## TiAsTe (space group Immm)
HSE06 + spin-orbit coupling results
ratio of electrical conductivity to relaxation time at 300 K without doping: 34 ×10¹⁸ per Ω m s
ratio of electrical conductivity to relaxation time at 600 K without doping: 37 ×10¹⁸ per Ω m s
ratio of electrical conductivity to relaxation time at 900 K without doping: 42 ×10¹⁸ per Ω m s

## CeMg2Si2-type Pd$_2$BaAs$_2$
DFT-r2SCAN results
Drude plasma frequency in the a direction: 4.7 eV
ħω_p,c: 3.2 eV

## In$_3$AgY$_2$ (space group P3m1)
DFT-r2SCAN results
R(450 nm): 51 %
R(550 nm): 54 %
R(633 nm): 58 %
R(650 nm): 59 %

## Fm-3m TiN(100) on P4/mmm TiAlN2(001) [rock salt (100)]
r2SCAN+rVV10 results
work of separation: 3.88 J/m^2
minimum interfacial distance: 2.07 Å
contact potential difference Φ(TiN) − Φ(TiAlN$_2$): 1.16 eV

## VBeCs$_2$S$_4$ (space group Fddd)
r2SCAN+rVV10 results
number of electrons in occupied 5p states per Cs atom: 6.0
barycentre of the filled part of the Cs 5p band referenced to the Fermi energy: -9.13 eV
number of electrons in occupied 3d states per V atom: 3.7
barycentre of the filled part of the V 3d band referenced to the Fermi energy: -3.19 eV
number of electrons in occupied 3p states per S atom: 4.7
barycentre of the filled part of the S 3p band referenced to the Fermi energy: -3.39 eV

## CuNi$_3$Co$_3$ (space group P2/m)
DFT-r2SCAN results
remark: the magnetic order is undecided
largest atomic magnetic moment: 2.04 Bohr magnetons
magnetization: 1.22 T
modulus of the electron spin polarization P(E$_F$): 54 %
min(E$_{non}$-FM) − E$_{FM}$: 0.0 meV per magnetic atom

## MgHgZn2S4 (space group I-4)
DFT-r2SCAN results
net magnetic moment μ: 0.00 μB/atom

## AlTiHf$_2$N (space group P4/mmm)
DFT-r2SCAN results
volume-normalised absorption cross-section of a small spherical particle in water over 400–700 nm: 11 μm²/μm³
volume-normalised absorption cross-section of a small spherical particle in water over 700–1350 nm: 6.0 μm²/μm³

## MnBaF$_5$ (space group P2$_1$2$_1$2$_1$)
r2SCAN+U results
d$_{NN}$(Mn–F): 1.84 Å
d$_{NN}$(Ba–F): 2.63 Å

## ScGaBi2S6 (space group Pm)
DFT-r2SCAN results
lowest Γ-point phonon frequency excluding acoustic modes (imaginary reported as negative): 37.46 cm⁻¹
average ε$_∞$: 8.396
directionally averaged long-wavelength refractive index: 2.898

## CaBa$_2$B$_6$O$_{12}$ (space group R-3)
DFT-r2SCAN results
elastic constant C$_{15}$: 0.5 GPa

## Mo$_8$Nb (space group I4/mmm)
DFT-PBEsol results
elastic stiffness coefficient c$_{33}$: 481.4 GPa
elastic stiffness coefficient c$_{44}$: 101.0 GPa
Poisson's ratio (Hill): 0.304
longitudinal acoustic velocity (polycrystalline average): 6.499 km s⁻¹
v$_t$ (polycrystal): 3.449 km s⁻¹
elastic Debye temperature θ$_D$: 459.9 K